First-principles data

| Compound | Symmetry | Case | experimental value | Theory | Remark | Result |
|---|---|---|---|---|---|---|
| Ca3YLu2Co6 | Cmmm, no. 65 | - | - | GGA-PBEsol | - | computed band gap 0.0 eV |
| AgCuInGaTe4 | I-4, no. 82 | vacancy on the Cu sublattice, defect formation energy minimized over growth conditions | - | r2SCAN+rVV10 with HSE06 band edges | - | formation energy in the 0 charge state with the Fermi level at the valence band maximum 0.29 eV; formation energy in the -1 charge state with the Fermi level at the valence band maximum 0.32 eV |
| MgHgS2 | I-42d | - | - | HSEsol | - | static dielectric constant ε0 10 |
| Pb3Hg2Se3Te2 | Cm, no. 8 | - | - | r²SCAN | doubtful: this method may have relaxed the cell to another structure than the given one | min. optical phonon freq. at Γ (imag. as negative) 17.59 1/cm |
| CdIn2GeN4 | Pmn21, no. 31 | - | - | r²SCAN | - | atomic volume 14 A^3/atom |
| perovskite potassium trifluoromagnesate | Pm-3m, no. 221 | S incorporated on the F sublattice | - | HSE | further charges may be stable | (3+/2+) charge transition level above the VBM 1.54 eV; (3+/2+) charge transition level below the CBM 8.06 eV; (2+/1+) charge transition level above the VBM 1.91 eV; (2+/1+) charge transition level below the CBM 7.70 eV; (1+/0) charge transition level above the VBM 2.91 eV; (1+/0) charge transition level below the CBM 6.70 eV |
| La5PtSb2 | Pbam, no. 55 | - | - | r2SCAN+rVV10 | - | maximum ρλ over the transport axes 63.5 ×10⁻¹⁶ Ω m² |
| Al2Te3 | R3 | - | - | r2SCAN+rVV10 | - | splitting of the top two valence bands 0.00 eV |
| AgMnZrS4 | Imma | - | - | r2SCAN shifted to the HSE06 gap | - | computed absorption onset relative to the band gap 0.32 eV; threshold energy for direct absorption of 10 per micrometer 1.05 eV; direct optical absorption coefficient α at λ = 589 nm 16 per μm; η_max of an ideal 0.5 μm thick solar cell (direct transitions only) 16.1 % |
| Cu2GaAlSe4 | I-4, no. 82 | calculated at 300 K | - | r²SCAN | - | κL 6.7 W/(m K); lattice thermal conductivity without isotope scattering 6.8 W/(m K); lattice thermal conductivity at a crystallite size of 100 nm 2.6 W/(m K); lattice thermal diffusivity 3.8 mm²/s; volumetric specific heat at constant volume 1.78 MJ/(m³ K); heat-capacity-weighted anharmonic phonon linewidth as a percentage of frequency 1.7 |
| N-doped CoSi2/Si(001) interface, 7-fold model (N on Si site) | - | 1.69×10¹⁴ atoms/cm² | - | HSE | another sort of site lies lower; a lone dopant may differ; an idealized interface; the same calculation in r2SCAN failed its lab check | n-type Schottky barrier height 0.62 eV; p-type Schottky barrier height 0.53 eV |
| La4Mg5Co2 | P2/m | - | - | r²SCAN | - | hyperbolic bandwidth 0.00 eV; absorptive part ε2 of the interband dielectric function averaged from 800 to 2500 nm 44 |
| BaZrO3/SrZr0.75Sn0.25O3, (001) orientation, at the in-plane lattice constant of SrZr0.75Sn0.25O3 | - | - | - | a dielectric-dependent hybrid + SOC | - | valence band offset (first layer relative to the second layer) 0.160 eV; computed bandgap of the first layer 5.297 eV; computed bandgap of the second layer 6.239 eV |
| Li4FeNbTe2O12 | P1, no. 1 | - | - | r2SCAN+U | - | me* (DOS) 0.99 m₀; conduction band effective density of states Nc at 300 K 2.5e+19 per cm³; splitting between the lowest CB and the next like-spin CB 0.47 eV; effective mass of holes 6.5 m₀; hole density-of-states effective mass 11 m₀; valence-band effective DOS at 300 K 9.6e+20 per cm³ |
| Ba2Sr2Pt | C2/m | - | - | r2SCAN+rVV10 | - | 11 component of the elastic stiffness tensor in Voigt notation 24.0 GPa; 12 component of the elastic stiffness tensor in Voigt notation 7.4 GPa; 13 component of the elastic stiffness tensor in Voigt notation 6.2 GPa; 22 component of the elastic stiffness tensor in Voigt notation 27.9 GPa; 23 component of the elastic stiffness tensor in Voigt notation 7.8 GPa; 33 component of the elastic stiffness tensor in Voigt notation 26.8 GPa |
| wurtzite magnesium telluride | - | uniaxial [11-20] strain of -2% | unstrained MgTe (β, wurtzite, P63mc): static permittivity 6.1 | GGA-PBEsol | - | static dielectric constant ε0 8 |
| Zn2SnSiN4 | Pmn21, no. 31 | - | - | r²SCAN | - | computed band gap 1.6 eV |
| Rb2LiAlBi2 | Ibam, no. 72 | - | - | HSE06 + SOC | - | intrinsic S at 300 K -502 μV/K; intrinsic S at 600 K -208 μV/K; intrinsic S at 900 K -68 μV/K |
| Sr5Ga2Sb | I4/mcm, no. 140 | - | - | r²SCAN | - | DOS at EF 0.39 per eV per atom |
| Mg2AgPd3Al4 | P1 | - | - | AM05 | - | electronic density of states near the Fermi level (within about 0.4 eV) 0.322 states/eV per atom |
| HfFeCoSi2 | I-4m2 | - | - | r²SCAN | - | bulk elastic modulus 206 GPa |
| Ni3OF5 | Amm2 | - | - | r2SCAN+U | - | separation of the two highest valence bands in the VBM spin channel 0.15 eV |
| Sr2CaSbN | P4/mmm, no. 123 | - | - | r2SCAN+rVV10 | - | CBM effective mass 0.23 m₀ |
| wurtzite ZnO | P63mc | Ag on Zn's site next to S on O's site | - | HSE | - | metastable (3+/2+) charge transition level above the VBM 1.34 eV; metastable (3+/2+) charge transition level below the CBM 1.19 eV; metastable (2+/1+) charge transition level above the VBM 0.33 eV; metastable (2+/1+) charge transition level below the CBM 2.20 eV; metastable (1+/0) charge transition level above the VBM 0.54 eV; metastable (1+/0) charge transition level below the CBM 1.99 eV |
| ZnInPSe | R3m, no. 160 | temperature: 300, mass of: Se, mass: 32.1 | - | Boltzmann equation in r2SCAN, with Se's mass set to 32.1 | - | average lattice thermal conductivity at 300 K (BTE, r2SCAN) with the atomic mass of one element changed 23.78 W/(m K); r2SCAN Boltzmann-transport lattice thermal conductivity κl along the best-conducting direction at 300 K after mass substitution on one element 24.14 W/(m K); smallest principal component of the lattice thermal conductivity tensor at 300 K from the Boltzmann transport equation with r²SCAN and a modified mass for one element 23.60 W/(m K); κ_lat anisotropy ratio (max/min) at 300 K from the r2SCAN phonon BTE with mass substitution on a single element 1.02; κ_lat (avg., isotopically pure, 300 K, r2SCAN-BTE, mass of one element modified) 24.40 W/(m K); average phonon linewidth-to-frequency ratio at 300 K from the r2SCAN Boltzmann transport equation with the mass of one element modified 1.57 % |
| Ca(H2SO4)2(HSO4)2 (0 1 0) | P-1, no. 2 | terminated by 2 H (out of H2O2) over 2 O (out of H2O2) and O, from the bulk band edges | - | HSE | - | VBM depth below vacuum 9.7 eV |
| AgHg2BS4 | Pmn21, no. 31 | - | - | G0W0 with spin-orbit coupling | - | computed band gap 1.6 eV |
| TiCuGaAl | Pmmm, no. 47 | - | - | r²SCAN | - | ρ_calc 6.030 g cm⁻³; ⟨dNN⟩ 2.692 angstrom; cell parameter a 3.768 angstrom; lattice parameter b 3.848 angstrom; c-axis lattice parameter 3.954 angstrom; average Ti-site bond length (12 nearest neighbors) 2.727 angstrom |
| MgRhSb | Pnma, no. 62 | - | - | r²SCAN | - | Vzz(Sb) 9.38 ×10²¹ V/m²; Sb quadrupolar asymmetry parameter ηQ 0.43; Sb quadrupolar coupling constant CQ (absolute value) 123 MHz; highest zero-field quadrupole resonance frequency of the Sb nuclei 35.7 MHz |
| Nb4CoP | P4/mcc, no. 124 | - | - | r²SCAN | metallic, and in good metals electrons carry most of the heat | κe (Wiedemann–Franz, 300 K) 6.4 W/(m K); B/G 1.87; longitudinal sound velocity 6.54 km s⁻¹; transverse wave speed cT 3.65 km s⁻¹; mean sound velocity vm 4.06 km s⁻¹; Debye temperature TD 484 K; minimum lattice contribution to the thermal conductivity 1.2 W/(m K) |
| C5H3Br2N | Fmm2, no. 42 | - | - | G0W0+BSE | - | binding energy of the first direct exciton 1.512 eV; lowest bright exciton energy 4.856 eV; n_BSE(589 nm) 1.849 |
| Ca2IrGe3 | Fmmm, no. 69 | - | - | r²SCAN | - | maximum ρλ over the transport axes 50.9 ×10⁻¹⁶ Ω m² |